First-principles data

r²SCAN run on YNbFe10 (Pmmm, No. 47) finished: energy above hull = 120 meV/atom, cohesive energy = 4.66 eV/atom, states at Fermi level = 0.60 per eV per atom, unenhanced Sommerfeld coefficient = 17.0 mJ/(mol K²), density = 7.30 g/cm³
r2SCAN+rVV10 run on amorphous Si50Al29B21 oxide (remark: a learned potential made the glass) finished: vibrational entropy at 300 K = 1.68 k_B per atom, zero-point energy = 106 meV/atom
r²SCAN run on Cu5Ge (R32) finished: energy above hull = 9 meV/atom, cohesive energy = 3.88 eV/atom, states at Fermi level = 0.29 per eV per atom, unenhanced Sommerfeld coefficient = 4.08 mJ/(mol K²), density = 9.00 g/cm³
GGA-PBEsol run on ordered Ga0.25Al0.75Sb (P-4m2, No. 115) finished: lowest optical phonon at the zone centre (negative if imaginary) = 52.88 cm⁻¹, mean linear thermal expansion coefficient at 300 K = 4.635 10⁻⁶/K, mean Grüneisen parameter at 300 K = 0.564, heat capacity at constant pressure at 300 K = 46.18 J/(mol K), entropy at 298.15 K = 69.28 J/(mol K)
r²SCAN run on YbOs2Al10 (Cmcm) finished: energy above hull = 0.0 meV/atom, cohesive energy = 4.65 eV/atom, states at Fermi level = 0.44 per eV per atom, unenhanced Sommerfeld coefficient = 13.4 mJ/(mol K²), density = 6.52 g/cm³, formation energy with spin-orbit coupling = -0.475 eV/atom
r²SCAN run on CuAg9 (Cmmm, No. 65) finished: energy above hull = 40 meV/atom, cohesive energy = 2.93 eV/atom, states at Fermi level = 0.28 per eV per atom, unenhanced Sommerfeld coefficient = 6.5 mJ/(mol K²), density = 10.26 g/cm³
r²SCAN run on SbP5 (P21/m, No. 11) finished: cohesive energy = 3.15 eV/atom, states at Fermi level = 0.10 per eV per atom, unenhanced Sommerfeld coefficient = 1.44 mJ/(mol K²), density = 3.55 g/cm³, formation energy with spin-orbit coupling = 0.096 eV/atom
r2SCAN, quasi-harmonic to first order, at constant pressure, with the electrons' part, if any run on zircon-type YAsO4 (I41/amd) finished: heat capacity at constant pressure at 300 K by r2SCAN = 110.4 J/(mol K); vs lab value: heat capacity 120.75 J/(mol K) (single crystal, 298.15 K)
PBEsol+DMFT run on C54 titanium digermanide (TiGe2) (Fddd, No. 70) finished: electronic heat capacity coefficient γ = 2.868 mJ/(mol K²)
PBEsol+DMFT run on TiAlC2 (P4/mmm, No. 123) finished: electronic heat capacity coefficient γ = 5.372 mJ/(mol K²)
PBEsol+DMFT run on Ni8Cu (I4/mmm, No. 139) finished: electronic heat capacity coefficient γ = 179.46 mJ/(mol K²)
r²SCAN run on amorphous Fe63B24Nb13 (remark: a learned potential made the glass) finished: vibrational entropy at 300 K = 2.98 k_B per atom, zero-point energy = 50.5 meV/atom
r2SCAN+rVV10 run on Ca2Co (C2/m, No. 12) finished: energy above hull = 129 meV/atom, cohesive energy = 3.01 eV/atom, states at Fermi level = 0.76 per eV per atom, unenhanced Sommerfeld coefficient = 5.34 mJ/(mol K²), density = 2.58 g/cm³
r²SCAN run on ZnGa2Al (P4/mmm, No. 123) finished: energy above hull = 108 meV/atom, cohesive energy = 2.58 eV/atom, states at Fermi level = 0.33 per eV per atom, unenhanced Sommerfeld coefficient = 3.16 mJ/(mol K²), density = 5.91 g/cm³
r²SCAN run on CaMgAuGa (Cmc21, No. 36) finished: energy above hull = 49 meV/atom, cohesive energy = 3.11 eV/atom, states at Fermi level = 0.39 per eV per atom, unenhanced Sommerfeld coefficient = 3.68 mJ/(mol K²), density = 6.43 g/cm³, formation energy with spin-orbit coupling = -0.613 eV/atom
r²SCAN run on Ti5CN4 (R-3m, No. 166) finished: isochoric heat capacity (50 K) = 9 J/(mol K), isochoric heat capacity (100 K) = 52 J/(mol K), isochoric heat capacity (200 K) = 133 J/(mol K), isochoric heat capacity (298 K) = 181 J/(mol K), isochoric heat capacity (600 K) = 228 J/(mol K), isochoric heat capacity (1000 K) = 241 J/(mol K)
PBEsol+DMFT run on CaNi2SiAs (I4mm) finished: electronic heat capacity coefficient γ = 8.570 mJ/(mol K²)
r2SCAN+rVV10 run on Ac4CoCl5 (Immm) finished: energy above hull = 84 meV/atom, cohesive energy = 4.58 eV/atom, states at Fermi level = 0.25 per eV per atom, unenhanced Sommerfeld coefficient = 5.9 mJ/(mol K²), density = 6.07 g/cm³, formation energy with spin-orbit coupling = -1.885 eV/atom
r²SCAN run on Ba2Ru7O18 (P-1) finished: vibrational entropy (50 K) = 32 J/(mol K), vibrational entropy (100 K) = 119 J/(mol K), vibrational entropy (200 K) = 319 J/(mol K), vibrational entropy (298 K) = 500 J/(mol K), vibrational entropy (600 K) = 902 J/(mol K), vibrational entropy (1000 K) = 1228 J/(mol K)
PBEsol+DMFT run on HfTi2Te6 (P-31m, No. 162), P-31m configuration, 67% heteroatomic pairs finished: electronic heat capacity coefficient γ = 10.098 mJ/(mol K²)
PBEsol+DMFT run on CsCl-type CoGa, biaxially strained by -1.5% in the (111) plane finished: electronic heat capacity coefficient γ = 3.570 mJ/(mol K²)
PBEsol+DMFT run on PtMn7 (P-6m2) finished: electronic heat capacity coefficient γ = 33.880 mJ/(mol K²)
PBEsol+DMFT run on Ta2RuRhCo2Al2 (P-4m2) finished: electronic heat capacity coefficient γ = 36.216 mJ/(mol K²)
PBEsol+DMFT run on YNi3Si2 (P6/mmm, No. 191) finished: electronic heat capacity coefficient γ = 11.772 mJ/(mol K²)
PET-MAD, harmonic, at constant volume, on a structure that the potential relaxed and DFT didn't run on MoNi3As3 (Pmm2) finished: harmonic heat capacity at 298 K by a learned potential = 163.1 J/(mol K)
PBEsol+DMFT run on CoTi2S4 (C2/m) finished: electronic heat capacity coefficient γ = 25.781 mJ/(mol K²)
r2SCAN+rVV10 run on YbTc2O8 (P-3m1, No. 164) finished: energy above hull = 0.0 meV/atom, cohesive energy = 5.48 eV/atom, states at Fermi level = 0.36 per eV per atom, unenhanced Sommerfeld coefficient = 9.3 mJ/(mol K²), density = 5.05 g/cm³, formation energy with spin-orbit coupling = -1.996 eV/atom
r²SCAN run on FeNi3 (Pnma, No. 62) finished: energy above hull = 87 meV/atom, cohesive energy = 4.70 eV/atom, states at Fermi level = 0.77 per eV per atom, unenhanced Sommerfeld coefficient = 7.24 mJ/(mol K²), density = 8.87 g/cm³
r²SCAN run on Sc3FeIn3Ge2 (P-62m, No. 189) finished: energy above hull = 117 meV/atom, cohesive energy = 3.98 eV/atom, states at Fermi level = 0.46 per eV per atom, unenhanced Sommerfeld coefficient = 9.81 mJ/(mol K²), density = 6.39 g/cm³
r²SCAN run on ErNi4Cd (F-43m, No. 216) finished: energy above hull = 0.0 meV/atom, states at Fermi level = 0.66 per eV per atom, unenhanced Sommerfeld coefficient = 9.30 mJ/(mol K²), density = 10.28 g/cm³
PBEsol+DMFT run on Sc2TaCo (Imm2), +1% biaxial strain in the (010) plane finished: electronic heat capacity coefficient γ = 9.224 mJ/(mol K²)
r²SCAN run on Cu3Al with 2 of 18 Cu atoms replaced by Co finished: volume change on forming from the elements = -4.06 %, heat of formation = -0.180 eV/atom, energy above competing phases = 0.045 eV/atom